tetragonal La2CaSiN (P4/mmm); HISS; near-Fermi-level density of states (DOS, window half-width ≈ 0.2 eV) 0.309 states/eV per atom
tetragonal ZnAg4Ca5 (P4/mmm); r²SCAN; bare conduction-electron plasma energy E_p 5.88 eV; minimum unscreened ħω_p over polarizations 5.68 eV; lowest plasmon frequency 10.25 eV; Q_LSP (−ε′/ε″) at 633 nm 1.2; solar absorptance of an opaque sample 28 %; daylight transmittance of a 10 nm film 53 %
hexagonal Ca7H12Cl2 (P-6), at T = 600 K; r²SCAN; cubic anharmonic force as a percentage of the harmonic force at classical thermal displacements 27; percentage of the inverse lifetime of heat-carrying phonons due to four-phonon collisions 15; coherence contribution to lattice thermal conductivity in percent 20
triclinic ZrAs2Se5 (P-1); r2SCAN+rVV10; density 4.97 g/cc; E_hull (compound itself excluded from the hull) 23 meV/atom; atomization energy per atom 3.86 eV/atom
Li2InVF6 (P1); r2SCAN+U; mean atomic volume 14.0 Å3/atom
monoclinic NbK2Br2Cl4 (C2/m); HSE; calculated smallest direct gap 1.32 eV
TlMo6O17 (P-3m1); r²SCAN; mean atomic volume 15.6 Å3/atom
Ru3RhCo3 (R3m); GGA-PBEsol; mean atomic volume 12.2 Å3/atom